Calculations on Zr₃CrSi₄C₈ (space group P1) with SevenNet-l3i5 (machine-learned potential) yield a V/N of 12.5 Å^3/atom.
With DFT-LDA, we obtain for BaMoCl6 (space group R-3) a magnetic moment per atom of 0.25 μB/atom.
With r²SCAN, we obtain for the 121Sb Mössbauer spectrum of Pt9Zn2Sb (space group P4/mmm) a Sb isomer shift relative to InSb of -0.16 mm/s, an eQV_zz(Sb) of -2.70 mm/s, a Vzz at the Sb nucleus of 6.15 ×10²¹ V/m² and an EFG asymmetry parameter η at the Sb site of 0.00.
With r2SCAN+rVV10, we obtain for AlPSe (space group P2₁/m) a hole mass 5° off the ab-plane normal of 0.71 m₀, a hole mass along the b-axis of 1.1 m₀ and a hole mass 5° off the a-axis of 3.4 m₀.
With r2SCAN+D3(BJ)-ATM, we obtain for Ca₂ThS₄ (space group Cmmm) a lowest zone-center optical phonon frequency (negative if imaginary) of 61.86 cm⁻¹, a mean clamped-ion dielectric constant of 4.567 and a n_avg (long-wavelength limit, mean over directions) of 2.137.
With r2SCAN with HSE06 band edges, we obtain for the Sr vacancy in BaSr₂O₃ (space group P3̄m1) (in the growth that favours it most) (remark: further charges may be stable) a formation energy (charge 0, Fermi level at VBM) of 3.78 eV, a formation energy (charge -1, Fermi level at VBM) of 3.95 eV and a formation energy (charge -2, Fermi level at VBM) of 5.22 eV.
Calculations on a neutral Al-on-Ru antisite defect in Mo₅RuAl₂ (space group P4̄m2) (32-atom cell) with r²SCAN yield an average nearest-neighbor outward relaxation at the defect site of -0.003 Å and a largest atomic shift in the host crystal of 0.033 Å.
Calculations on SnSb₂Te₄/PtSeTe bilayer with r2SCAN+rVV10 yield a binding energy Eb of 15.0 meV/Å², a d_int of 3.64 Å and an interlayer dipole step of 0.0569 eV.
With r2SCAN+rVV10 with HSE06 band edges, we obtain for a S-on-Se antisite defect in GeSeS (space group P2₁/c) (in the growth that favours it most) a formation energy with the Fermi level at midgap of 0.04 eV.
With r²SCAN, we obtain for a configurationally random alloy of GdSc₀.₇₅Al₀.₂₅O₃ (space group Pnma) a mean magnitude of ms(Gd) inside atomic spheres of 6.85 μB.
Calculations on Mn4CrF10 (space group R-3m) with r2SCAN+U yield a maximum sphere-projected spin moment of 4.35 μB.
With r2SCAN+rVV10, we obtain for RbNa₂GaP₂ (space group Ibam) an energy above the hull (EAH) of 80 meV/atom, an atomization energy per atom of 2.69 eV/atom and a mass density of 2.84 g/cc.